DFT results

Task: estimate the r2SCAN with HSE06's shift result for melt-quenched amorphous Ge12Sb19Te38Se31 (at.%) (remark: a learned potential made the glass).
Answer: n at 1550 nm 3.658

Q: What does r2SCAN with HSE06's shift give for melt-quenched amorphous Sb47S53 (at.%) (remark: a learned potential made the glass)?
A: The n at 1550 nm is 3.083.